Computed values

When KVCl3 (P63/mmc) is calculated with r2SCAN+U+rVV10, the energy separation to the next valence band of the same spin is 0.00 eV. We ran r²SCAN on O6 Os1 Sr2 Yb1 (#14) and found that its energy separation to the next valence band of the same spin is 0.10 eV. We ran r2SCAN+U on GaCrMoO6 (P42nm) and found that its energy separation to the next valence band of the same spin is 0.00 eV. We ran r²SCAN on Ba2NpAmO6 (Fm-3m) and found that its energy separation to the next valence band of the same spin is 0.21 eV.